DFT results

r2SCAN gives La3Re2N7 in I4/mmm a density of 8.53 g/cm³, an energy above competing phases of 346 meV/atom, a cohesive energy of 5.78 eV/atom and a states at Fermi level of 0.30 per eV per atom.